Calculated properties

compound & space group & lab value & theory & minimum spin-conserving direct band gap (HSE06+G0W0) [eV] & energy separation between spin-up and spin-down conduction band minima from one-shot GW on HSE06 [eV] & HSE06+G0W0 band gap [eV] & exchange splitting of the valence band maximum from G0W0 on top of HSE06 [eV] \\
\hline
beta-chromium oxide hydroxide & Pmn2$_1$ & CrO(OH) (phase not stated): optical gap = 3.0 eV (n-type inner layer of passive film on Cr, pH 8.5 buffer, photocurrent spectroscopy) & G0W0 from HSE06 & 5.19 & 0.00 & 5.00 & 0.00 \\